DFT results

[r²SCAN+U] triclinic Cs2NiO3 [P-1]: unit cell volume = 262.4 Å³, number of atoms in the cell = 12
[r²SCAN] tetragonal Al2NbTi [P4/mmm]: unit cell volume = 65.06 Å³, number of atoms in the cell = 4, volume per atom = 16.26 Å³